Q: What does DFT-r2SCAN give for TlSrIO6 (P312)?
A: The electric field gradient Vzz at Tl is 19.0 ×10²¹ V/m², the electric field gradient asymmetry η at the thallium nucleus is 0.00, the electric field gradient Vzz at Sr is -2.45 ×10²¹ V/m², the electric field gradient asymmetry η at the strontium nucleus is 0.00, the size of the Sr NMR quadrupolar coupling CQ is 18.0 MHz and the highest pure quadrupole resonance frequency of strontium is 3.01 MHz.

Task: estimate the r2SCAN+rVV10 result for trigonal HfUPbS6 (P-31c, trigonal).
Answer: electric field gradient Vzz at Pb -1.64 ×10²¹ V/m², electric field gradient asymmetry η at the lead nucleus 0.00, electric field gradient Vzz at Hf -3.90 ×10²¹ V/m², electric field gradient asymmetry η at the hafnium nucleus 0.00, size of the Hf NMR quadrupolar coupling CQ 317 MHz and highest pure quadrupole resonance frequency of hafnium 68.0 MHz

Task: estimate the DFT-r2SCAN result for Sc6SnGe2Se3 (C2/m).
Answer: electric field gradient Vzz at Sn 8.45 ×10²¹ V/m², electric field gradient asymmetry η at the tin nucleus 0.66, electric field gradient Vzz at Ge -1.22 ×10²¹ V/m², electric field gradient asymmetry η at the germanium nucleus 0.82, size of the Ge NMR quadrupolar coupling CQ 5.76 MHz and highest pure quadrupole resonance frequency of germanium 0.907 MHz

Task: estimate the DFT-r2SCAN result for monoclinic Mg5CaNaKSi8O22F2 (C2, monoclinic).
Answer: electric field gradient Vzz at K -3.31 ×10²¹ V/m², electric field gradient asymmetry η at the potassium nucleus 0.78, size of the K NMR quadrupolar coupling CQ 4.82 MHz, highest pure quadrupole resonance frequency of potassium 2.64 MHz, electric field gradient Vzz at Na -1.01 ×10²¹ V/m² and electric field gradient asymmetry η at the sodium nucleus 0.92

Q: What does DFT-r2SCAN give for ScZrAuZn (Pmm2)?
A: The electric field gradient Vzz at Sc is -0.65 ×10²¹ V/m², the electric field gradient asymmetry η at the scandium nucleus is 0.07, the size of the Sc NMR quadrupolar coupling CQ is 3.46 MHz, the highest pure quadrupole resonance frequency of scandium is 0.742 MHz, the electric field gradient Vzz at Zr is 1.04 ×10²¹ V/m² and the electric field gradient asymmetry η at the zirconium nucleus is 0.66.

Q: What does r2SCAN+rVV10 give for monoclinic C2H10N2O12S4Zn3 (C2/c, monoclinic)?
A: The electric field gradient Vzz at N is 2.27 ×10²¹ V/m², the electric field gradient asymmetry η at the nitrogen nucleus is 0.14, the size of the N NMR quadrupolar coupling CQ is 1.12 MHz, the highest pure quadrupole resonance frequency of nitrogen is 0.881 MHz, the electric field gradient Vzz at C is 3.75 ×10²¹ V/m² and the electric field gradient asymmetry η at the carbon nucleus is 0.38.

Task: estimate the DFT-r2SCAN result for Ag2Au3Zn2 (C2/m).
Answer: electric field gradient Vzz at Ag 3.89 ×10²¹ V/m², electric field gradient asymmetry η at the silver nucleus 0.01, electric field gradient Vzz at Zn -1.15 ×10²¹ V/m², electric field gradient asymmetry η at the zinc nucleus 0.74, size of the Zn NMR quadrupolar coupling CQ 3.40 MHz and highest pure quadrupole resonance frequency of zinc 0.940 MHz

Q: What does DFT-r2SCAN give for 2H-TaNaS2?
A: The electric field gradient Vzz at Na is -0.98 ×10²¹ V/m², the electric field gradient asymmetry η at the sodium nucleus is 0.00, the size of the Na NMR quadrupolar coupling CQ is 2.48 MHz, the highest pure quadrupole resonance frequency of sodium is 1.24 MHz, the electric field gradient Vzz at Ta is -7.70 ×10²¹ V/m² and the electric field gradient asymmetry η at the tantalum nucleus is 0.00.

Task: estimate the r2SCAN+rVV10 result for monoclinic SnRbSbTe3 (P21/m, monoclinic).
Answer: electric field gradient Vzz at Rb -2.26 ×10²¹ V/m², electric field gradient asymmetry η at the rubidium nucleus 0.34, size of the Rb NMR quadrupolar coupling CQ 7.30 MHz, highest pure quadrupole resonance frequency of rubidium 3.72 MHz, electric field gradient Vzz at Sn -9.66 ×10²¹ V/m² and electric field gradient asymmetry η at the tin nucleus 0.04

Q: What does r2SCAN+U give for monoclinic MoPb2KF8 (P2/m, monoclinic)?
A: The electric field gradient Vzz at K is -1.96 ×10²¹ V/m², the electric field gradient asymmetry η at the potassium nucleus is 0.28, the size of the K NMR quadrupolar coupling CQ is 2.86 MHz, the highest pure quadrupole resonance frequency of potassium is 1.45 MHz, the electric field gradient Vzz at Pb is 17.1 ×10²¹ V/m² and the electric field gradient asymmetry η at the lead nucleus is 0.92.

Task: estimate the DFT-r2SCAN result for tetragonal AlZn2Sc (P4/mmm, tetragonal).
Answer: electric field gradient Vzz at Sc -0.16 ×10²¹ V/m², electric field gradient asymmetry η at the scandium nucleus 0.00, size of the Sc NMR quadrupolar coupling CQ 0.829 MHz, highest pure quadrupole resonance frequency of scandium 0.178 MHz, electric field gradient Vzz at Zn 2.24 ×10²¹ V/m² and electric field gradient asymmetry η at the zinc nucleus 0.61

Task: estimate the DFT-r2SCAN result for Ba3Lu2O5S (P4/mmm).
Answer: electric field gradient Vzz at Lu 36.1 ×10²¹ V/m², electric field gradient asymmetry η at the lutetium nucleus 0.00, size of the Lu NMR quadrupolar coupling CQ 3045 MHz, highest pure quadrupole resonance frequency of lutetium 653 MHz, electric field gradient Vzz at S 2.87 ×10²¹ V/m² and electric field gradient asymmetry η at the sulfur nucleus 0.00

Q: What does DFT-r2SCAN give for monoclinic BaTaP2O8 (C2/m, monoclinic)?
A: The electric field gradient Vzz at Ba is -10.5 ×10²¹ V/m², the electric field gradient asymmetry η at the barium nucleus is 0.08, the size of the Ba NMR quadrupolar coupling CQ is 60.0 MHz, the highest pure quadrupole resonance frequency of barium is 30.0 MHz, the electric field gradient Vzz at Ta is -19.0 ×10²¹ V/m² and the electric field gradient asymmetry η at the tantalum nucleus is 0.10.

Task: estimate the r2SCAN+rVV10 result for monoclinic PuYBr6 (C2, monoclinic).
Answer: electric field gradient Vzz at Y 0.85 ×10²¹ V/m² and electric field gradient asymmetry η at the yttrium nucleus 0.23

Q: What does DFT-r2SCAN give for orthorhombic Ga9Ir3Zr2 (Cmcm, orthorhombic)?
A: The electric field gradient Vzz at Zr is 0.63 ×10²¹ V/m², the size of the Zr NMR quadrupolar coupling CQ is 2.67 MHz and the highest pure quadrupole resonance frequency of zirconium is 0.797 MHz.

Task: estimate the DFT-r2SCAN result for Sc3PdCu2In3 (P-62m).
Answer: electric field gradient Vzz at In 6.39 ×10²¹ V/m², electric field gradient asymmetry η at the indium nucleus 0.54, size of the In NMR quadrupolar coupling CQ 119 MHz and highest pure quadrupole resonance frequency of indium 19.4 MHz